Simulation summary

compound & symmetry & method & result \\
\hline
KCm(NH$_{2}$)$_{4}$ & C2/c & DFT (r2SCAN) & cell volume (56 atoms) 640.6 Å³ \\
InGa$_{3}$TeSe$_{3}$ & P3m1 & PBE+D3(BJ) & cell volume 216.0 Å³; number of formula units Z 1 \\
Ni$_{3}$Cu$_{3}$Al$_{2}$ & R$\bar{3}$m & DFT (PBE) & cell volume (hexagonal axes) 286.4 Å³; number of atoms in the cell 24 \\
H2CdGeO4 & Pm & MACE-MPA-0 (machine-learned potential) & cell volume (Z = 1) 75.52 Å³ \\
SrCuGe$_{3}$ & I4mm & r2SCAN+rVV10 & cell volume (10 atoms) 196.7 Å³ \\
YTh$_{3}$N$_{5}$ & P3m1 & DFT (r2SCAN) & cell volume 157.2 Å³; number of formula units Z 1 \\
PbCaTi$_{2}$O$_{6}$ & I$\bar{4}$2m & DFT (r2SCAN) & cell volume (Z = 2) 235.2 Å³ \\
In2Al2N3As & Cm & BEEF-vdW & cell volume (16 atoms) 259.1 Å³ \\
Au$_{2}$B$_{2}$SeS$_{3}$ & C2 & DFT (r2SCAN) & cell volume 267.7 Å³; number of formula units Z 2; volume per atom 16.73 Å³ \\
LiMg3Ti7SiO16 & P1 & hybrid DFT (HSE06) & cell volume (Z = 1) 301.0 Å³ \\
SrPbS2O8 & P-3m1 & r2SCAN+rVV10 & cell volume 189.6 Å³; number of atoms in the cell 12; volume per atom 15.80 Å³ \\
ScAlCO & R$\bar{3}$m & DFT (LDA) & cell volume (hexagonal axes) 270.3 Å³; number of atoms in the cell 24; volume per atom 11.26 Å³ \\